Simulation summary

At the r2SCAN+U+rVV10 level, TiK2CsBr6 in P1 shows a magnetisation of 0.031 T.